Calculated properties

PBEsol run on KBrF₂ [R3̄m, rhombohedral] finished: unit cell volume (hexagonal axes, 12 atoms) = 285.1 Å³
PET-OMAD-S (machine-learned potential) run on AgCuHgPbS₄ [I4̄, tetragonal] finished: cell volume V = 369.3 Å³, number of atoms in the cell = 16
r2SCAN run on HfZrMoIr [F4̄3m, cubic] finished: volume of the conventional unit cell = 282.7 Å³, number of atoms in the cell = 16
r2SCAN+rVV10+SOC run on ZrW₃S₇Se [P3m1, trigonal] finished: conventional cell volume (12 atoms) = 232.1 Å³, volume per atom = 19.34 Å³
r2SCAN+rVV10 run on Cs₂LiAlAs₂ [Cmce, orthorhombic] finished: unit-cell volume = 1353 Å³, number of atoms in the cell = 48
HSE06 run on tetragonal germanium dioxide finished: unit-cell volume = 55.62 Å³, number of formula units Z = 2
PET-OMat-S (machine-learned potential) run on Ga₂AlAs₃ [I4̄m2, tetragonal] finished: unit-cell volume (Z = 2) = 284.6 Å³
r2SCAN run on In₂GaAlSb₂AsP [Cm, monoclinic] finished: volume of the conventional unit cell = 447.0 Å³, number of formula units Z = 2
PBEsol run on Pt2Pd8MgInGe2 [I4/mmm] finished: cell volume (28 atoms) = 438.9 Å³
PBE+D3(BJ) run on beta-gallium selenide finished: volume of the conventional unit cell (Z = 4) = 196.2 Å³
r2SCAN run on BaCdTiSe₄ [P4/nbm, tetragonal] finished: unit-cell volume (Z = 2) = 449.5 Å³
r2SCAN+rVV10 run on NH₄FeF₃ [P4̄m2, tetragonal] finished: unit cell volume (Z = 1) = 70.83 Å³
r2SCAN+U run on LiTl₄Ni₄O₁₂ [P1, triclinic] finished: unit cell volume (21 atoms) = 226.6 Å³
r2SCAN run on KNiCoS₂ [I4̄m2, tetragonal] finished: unit cell volume (10 atoms) = 184.2 Å³
PET-OMAD-S (machine-learned potential) run on Ge₅Si [Imm2, orthorhombic] finished: cell volume V (12 atoms) = 266.8 Å³
r2SCAN-L run on Pt₆Zn₂N [Fm3̄m, cubic] finished: cell volume V = 531.9 Å³, number of formula units Z = 4